formula & symmetry & system & functional & remark & result \\
\hline
Be3(PO4)2·2H2O & C2/c & - & r²SCAN with spin–orbit coupling & - & valence spin splitting 0.00 meV; valence spin splitting coefficient α 0.00 eV Å; conduction spin splitting 0.00 meV; conduction spin splitting coefficient α 0.00 eV Å \\
C24H40N2Si2 & P-1 & - & r²SCAN+rVV10 & - & formation energy -0.13 eV/atom \\
Tl$_2$Cu$_2$ThTe$_4$ & No. 12 & - & r²SCAN+rVV10 & - & volume 29.9 Å³/atom \\
Ca$_4$YSe$_5$ & No. 87 & - & r²SCAN+rVV10 & - & formation energy -2.26 eV/atom \\
Pt4ZnAl3 & I4/mmm & - & r2SCAN & - & mean Bader charge (Pt) -1.74 e; mean Bader charge (Zn) 0.56 e; mean Bader charge (Al) 2.13 e \\
La$_2$Ag$_3$In & No. 8 & - & PBEsol & - & volume 24.1 Å³/atom \\
Zr4NS & I41md & - & r2SCAN & - & interband ε2 (0.5 eV) 41; interband ε2 (0.75 eV) 29; interband ε2 (1 eV) 26; interband ε2 (1.25 eV) 22; interband ε2 (1.5 eV) 20; interband ε2 (2 eV) 20 \\
Ba$_2$GaNbO$_6$ & No. 225 & fluorine substituting for oxygen & r²SCAN with HSE06 band edges & further charges may be stable & zero phonon line (hole capture at charge 0) 3.90 eV; relaxation energy (hole capture at charge 0) 0.93 eV; mean phonon energy (hole capture at charge 0) 78 meV; lower bound on the Huang Rhys factor (hole capture at charge 0) 12.0; classical barrier to nonradiative capture (hole capture at charge 0) 2.35 eV; emission peak if radiative (hole capture at charge 0) 2.96 eV \\